DFT results

orthorhombic TaNb5P6 (Amm2) (-3% biaxial strain in the (100) plane) was studied in r2SCAN, where its distance from niobium to the furthest atom in its first coordination sphere equals 2.524 Å and its out-of-plane strain ε⊥ for the (100) orientation equals 2.182 %.